Computed values

Q: What does PBEsol+DMFT give for LaFe2CoC (space group P4/mmm, tetragonal)?
A: The linear specific heat coefficient γ is 102.55 mJ/(mol K²).

Task: estimate the r²SCAN result for PbPd2O4 (space group I41/a, tetragonal).
Answer: distance to the convex hull 1 meV atom⁻¹, cohesive energy of the solid 4.00 eV/atom, DOS at the Fermi level 0.45 per eV per atom, unrenormalized Sommerfeld coefficient γ_0 7.49 mJ/(mol K²), crystal density 9.40 g/cm^3 and ΔH_f (incl. SOC) -0.761 eV/atom

Q: What does r²SCAN give for LaTc2Al2B (space group P4/mmm)?
A: The distance to the convex hull is 1 meV atom⁻¹, the cohesive energy of the solid is 5.48 eV/atom, the DOS at the Fermi level is 0.54 per eV per atom, the unrenormalized Sommerfeld coefficient γ_0 is 7.68 mJ/(mol K²) and the crystal density is 6.37 g/cm^3.

Q: What does r²SCAN+U give for SrMn2O6 (space group P-31m, trigonal)?
A: The distance to the convex hull is 164 meV atom⁻¹, the DOS at the Fermi level is 0.43 per eV per atom, the unrenormalized Sommerfeld coefficient γ_0 is 9.18 mJ/(mol K²) and the crystal density is 4.31 g/cm^3.

Q: What does r²SCAN give for TaNi4Ga3 (space group R-3m, rhombohedral)?
A: The distance to the convex hull is 76 meV atom⁻¹, the cohesive energy of the solid is 4.71 eV/atom, the DOS at the Fermi level is 0.54 per eV per atom, the unrenormalized Sommerfeld coefficient γ_0 is 10.16 mJ/(mol K²), the crystal density is 10.33 g/cm^3 and the ΔH_f (incl. SOC) is -0.328 eV/atom.

Q: What does r²SCAN+rVV10 give for KAlSiS4 (space group I-4)?
A: The isochoric heat capacity C_V at T = 50 K is 39.9 J/(mol K), the isochoric heat capacity C_V at T = 100 K is 80.5 J/(mol K), the isochoric heat capacity C_V at T = 200 K is 127.4 J/(mol K), the isochoric heat capacity C_V at T = 298 K is 148.4 J/(mol K), the isochoric heat capacity C_V at T = 600 K is 167.3 J/(mol K) and the isochoric heat capacity C_V at T = 1000 K is 171.5 J/(mol K).

Q: What does r²SCAN give for AlV4S8 (space group F-43m)?
A: The distance to the convex hull is 0.0 meV atom⁻¹, the cohesive energy of the solid is 4.74 eV/atom, the DOS at the Fermi level is 0.22 per eV per atom, the unrenormalized Sommerfeld coefficient γ_0 is 6.9 mJ/(mol K²) and the crystal density is 3.54 g/cm^3.

Q: What does r²SCAN give for Y14ScZr (space group P4/mmm, tetragonal)?
A: The distance to the convex hull is 86 meV atom⁻¹, the cohesive energy of the solid is 4.13 eV/atom, the DOS at the Fermi level is 1.05 per eV per atom, the unrenormalized Sommerfeld coefficient γ_0 is 39.7 mJ/(mol K²) and the crystal density is 4.45 g/cm^3.

Measurements on V2O5 (Pmmn) find a heat capacity of 127.7 J/(mol K) (298 K).
Task: estimate the r²SCAN+U+rVV10, harmonic, at constant volume result for β-V2O5 (space group P21/m, monoclinic).
Answer: vibrational heat capacity C_v at 298 K from r2SCAN+U harmonic phonons 123.9 J/(mol K)

Task: estimate the r²SCAN, harmonic, at constant volume result for Pr2MgNiO6 (space group P31c).
Answer: constant-volume heat capacity at 298 K (r2SCAN, harmonic approximation) 190 J/(mol K)

Q: What does r²SCAN give for IrCuIn4 (space group P4/mmm)?
A: The distance to the convex hull is 19 meV atom⁻¹, the cohesive energy of the solid is 3.62 eV/atom, the DOS at the Fermi level is 0.46 per eV per atom, the unrenormalized Sommerfeld coefficient γ_0 is 6.48 mJ/(mol K²), the crystal density is 9.37 g/cm^3 and the ΔH_f (incl. SOC) is -0.177 eV/atom.

Q: What does PBEsol+DMFT give for MnFe3Co2Ni2 (space group Amm2, orthorhombic) (pressurized to 5 GPa)?
A: The linear specific heat coefficient γ is 131.28 mJ/(mol K²).